crystal, symmetry, system, method, result
Al5Si, Cmmm, (131) surface, r²SCAN, E_surf 0.83 J/m^2
As2BiLa6S3, No. 12, -, r²SCAN+rVV10, second-order elastic constant C46 -11.2 GPa